compound & symmetry & theory & peak p-type ZT at 900 K with the lattice thermal conductivity scaled from 300 K \\
\hline
MgIn$_2$SnAs$_4$ & #121 & derived from AMSET without the carriers' screening of phonons (r²SCAN's bands fitted to HSE06's, with spin-orbit coupling), and from the phonons' Boltzmann equation (r²SCAN+rVV10) & 0.63 \\
LiSrSb & #62 & derived from AMSET without the carriers' screening of phonons (r²SCAN's bands fitted to HSE06's, with spin-orbit coupling), and from the phonons' Boltzmann equation (r²SCAN+rVV10) & 0.472 \\